Calculated properties

Calculations on Sr3Te2S in I4/mmm with r2SCAN+rVV10 yield a root mean square atomic displacement (Sr, ∥ c, 298 K) of 0.105 Å, a √⟨u_⊥c²⟩ of Sr at 298 K of 0.114 Å, a root mean square atomic displacement (Te, ∥ c, 298 K) of 0.100 Å, a √⟨u_⊥c²⟩ of Te at 298 K of 0.097 Å, a root mean square atomic displacement (S, ∥ c, 298 K) of 0.096 Å and a √⟨u_⊥c²⟩ of S at 298 K of 0.127 Å. Calculations on a (001) slab of magnesium telluride (MgTe) in P4_2/mnm (terminated by MgTe over MgTe, from the bulk band edges) with HSE06 yield a surface electron affinity χ of 2.76 eV.